Calculated properties

Within r²SCAN+DMFT at 600 K with a fixed double counting, KIr₂O₄ (space group P2₁/m) (double counting: fixed, bands: r2scan, kelvin: 600) is found to have a relative resistivity variation (assumed scattering rate 1/τ → 0.1/τ) of 75 %.